| compound | symmetry | functional | remark | result |
|---|---|---|---|---|
| BaTeO3 | P21/m | r2SCANh | - | total spin moment 0.00 μB/formula unit |
| UNi$_{2}$Al$_{3}$ | P6/mmm | rMS-RPBEl | not the ground state | net moment per formula unit 1.78 μB |
| HfTiSi | F-43m | DFT-PBEsol | another spin order may be lower | magnetic moment 2.90 μB per formula unit |
| ScGaTe$_{3}$ | Cmc2$_{1}$ | r2SCAN+rVV10 | - | total magnetization per formula unit 0.00 μ_B |
| Li$_{2}$ScIn$_{2}$ | I4/mmm | DFT (r2SCAN) | the magnetic order is undecided | magnetic moment 0.00 μB per formula unit |
| CaNi$_{5}$ | P6/mmm | DFT-PBEsol | - | net moment per formula unit 2.20 μB |
| Pu2SOCl2 | P-4m2 | HSE12s | another spin order may be lower | magnetic moment per formula unit 10.00 μB |
| RbNiAsO$_{4}$ | R-3 | DFT (r2SCAN) | - | magnetic moment per formula unit 0.00 μB |
| iseite (Mn$_{2}$Mo$_{3}$O$_{8}$) | - | r2SCAN+U | in its own antiferromagnetic order | magnetic moment 0.00 μB/formula unit |
| KPu2Br8 | P-1 | r2SCAN+rVV10 | - | net magnetic moment 9.00 μB per formula unit |
| Ca2Co3As4 | P4mm | DFT (LDA) | another spin order may be lower | magnetic moment per formula unit 0.51 μB |
| SrTiTeO$_{5}$ | Pc | DFT (r2SCAN) | - | total magnetic moment 0.00 μB/formula unit |